DFT results

| Compound | Symmetry | Functional | Colour CIELAB (L*) | Colour CIELAB (a*) | Colour CIELAB (b*) | Colour CIELAB (C*) |
|---|---|---|---|---|---|---|
| beta-AuSe | - | DFT-r2SCAN | 66 | 0.00 | 2 | 2 |
| BiIn3Te4 | Immm | r²SCAN+rVV10 | 79 | 1 | -6 | 6 |